{"formula": "hexagonal V4C3As", "sg": "P6_3/mmc, no. 194", "xc": "r²SCAN", "real relative permittivity (n² − k²) at 633 nm": -5.8, "imaginary part of the dielectric function at 633 nm": 21}
{"formula": "hexagonal Sc4GaSiC2", "sg": "P-6m2, no. 187", "xc": "r²SCAN", "real relative permittivity (n² − k²) at 633 nm": -2.4, "imaginary part of the dielectric function at 633 nm": 15}
{"formula": "rhombohedral Zr3Au2Al7", "sg": "R-3m, no. 166", "xc": "r²SCAN", "real relative permittivity (n² − k²) at 633 nm": 3.2, "imaginary part of the dielectric function at 633 nm": 27}
{"formula": "monoclinic Sc8As4S3", "sg": "C2/m, no. 12", "xc": "r²SCAN", "real relative permittivity (n² − k²) at 633 nm": 4.3, "imaginary part of the dielectric function at 633 nm": 4.8}
{"formula": "monoclinic Ti2Ta3Rh", "sg": "C2/m, no. 12", "xc": "r²SCAN", "real relative permittivity (n² − k²) at 633 nm": -5.7, "imaginary part of the dielectric function at 633 nm": 25}
{"formula": "Ni3GaGe3", "sg": "R-3", "xc": "r²SCAN", "real relative permittivity (n² − k²) at 633 nm": 1.3, "imaginary part of the dielectric function at 633 nm": 22}
{"formula": "rhombohedral Ti2Mn3Co", "sg": "R-3m, no. 166", "xc": "r²SCAN", "real relative permittivity (n² − k²) at 633 nm": -2.0, "imaginary part of the dielectric function at 633 nm": 25}
{"formula": "tetragonal Y2GaAlC", "sg": "P4/mmm, no. 123", "xc": "r²SCAN", "real relative permittivity (n² − k²) at 633 nm": -3.6, "imaginary part of the dielectric function at 633 nm": 26}
{"formula": "monoclinic Ag3Au7Sn2", "sg": "P2/m, no. 10", "xc": "r²SCAN", "real relative permittivity (n² − k²) at 633 nm": -19, "imaginary part of the dielectric function at 633 nm": 9.2}
{"formula": "orthorhombic Ba2Ga3Ge", "sg": "Fmmm, no. 69", "xc": "r²SCAN", "real relative permittivity (n² − k²) at 633 nm": 2.5, "imaginary part of the dielectric function at 633 nm": 17}
{"formula": "tetragonal LaRh2SnGe", "sg": "P4/nmm, no. 129", "xc": "r²SCAN", "real relative permittivity (n² − k²) at 633 nm": -1.7, "imaginary part of the dielectric function at 633 nm": 17}
{"formula": "hexagonal CaZrAu2Ga2", "sg": "P-6m2, no. 187", "xc": "r²SCAN", "real relative permittivity (n² − k²) at 633 nm": 6.9, "imaginary part of the dielectric function at 633 nm": 19}
{"formula": "cubic TiPdCuAl", "sg": "F-43m, no. 216", "xc": "r²SCAN", "real relative permittivity (n² − k²) at 633 nm": 1.7, "imaginary part of the dielectric function at 633 nm": 16}
{"formula": "monoclinic Sn3SeS2", "sg": "C2/c, no. 15", "xc": "r²SCAN+rVV10", "real relative permittivity (n² − k²) at 633 nm": 19, "imaginary part of the dielectric function at 633 nm": 31}
{"formula": "tetragonal DyFe2Si2", "sg": "I4/mmm, no. 139", "xc": "r²SCAN", "real relative permittivity (n² − k²) at 633 nm": 1.9, "imaginary part of the dielectric function at 633 nm": 15}
{"formula": "Ag2AsS3", "sg": "Imm2", "xc": "r²SCAN", "real relative permittivity (n² − k²) at 633 nm": 5.3, "imaginary part of the dielectric function at 633 nm": 2.5}